At the r2SCAN level, monoclinic BiAgF5 (C2/c) shows a max. atomic-sphere spin moment m_s of 0.45 μB.
At the r2SCAN level, orthorhombic AlBiSr2S5 (Cmc21) shows an Al quadrupolar coupling constant C_Q (absolute value) of 4.93 MHz and a highest zero-field quadrupole resonance frequency of the Al nuclei of 1.43 MHz.
At the r2SCAN level, tetragonal Rh5Ta4 (I4/mmm) shows a Fermi-level density of states g(E_F) in the presence of SOC of 0.79 per eV per atom and an atomisation energy per atom including spin-orbit effects of 6.80 eV atom⁻¹.
At the r2SCAN+U level, triclinic Fe12O13 (P1) shows a mass-specific isochoric heat capacity at 298 K of 0.587 J g⁻¹ K⁻¹.
At the r2SCAN level, cubic In2RhLi(110) surface (Fm-3m) (In2RhLi-terminated, with In2RhLi beneath) shows a surface relaxation Δz of the outer Li atoms (relative to the slab center, outward positive) of 0.47 Å, a surface relaxation Δz of the outer Rh atoms (relative to the slab center, outward positive) of -0.16 Å and a surface relaxation Δz of the outer In atoms (relative to the slab center, outward positive) of 0.07 Å.
According to r2SCAN+rVV10, monoclinic HoTl3I6 (C2) has a formation energy per atom of -1.05 eV atom⁻¹.
At the r2SCAN level, Cr2RuIr5 (Amm2) shows a N(E_F) of 0.73 per eV per atom.
According to r2SCAN+U, rhombohedral Mn3MgO7 (R-3) has a shear modulus of elasticity of 41.0 GPa, an E of 109 GPa, a lateral contraction ratio ν of 0.33, a ρ of 4.19 g cm⁻³, a bulk modulus under hydrostatic loading of 92.2 GPa and an A_U of 15.